Simulation summary

According to DFT (r2SCAN), Hf3WAl8 [R3m, no. 160] has a unit-cell volume (hexagonal axes) of 590.4 Å³, a number of atoms in the cell of 36 and a volume per atom of 16.40 Å³.

According to r2SCAN+rVV10, Tl2PuSbSe4 [P2/m] has a unit-cell volume of 233.0 Å³, a number of atoms in the cell of 8 and a volume per atom of 29.13 Å³.

According to DFT (r2SCAN), GaTiN [R-3m, no. 166] has a unit-cell volume (hexagonal axes) of 257.9 Å³, a number of atoms in the cell of 18 and a volume per atom of 14.33 Å³.

According to PBEsol+SOC, HfAgSi [P-6m2, no. 187] has a unit-cell volume of 49.95 Å³, a number of atoms in the cell of 3 and a volume per atom of 16.65 Å³.